DFT results

LDA gives the (11-20) facet of rhombohedral Ba2Pd6CuP (barium palladium copper phosphide) [R-3m] (10.2 Å thick film) a work function Φ of 3.68 eV.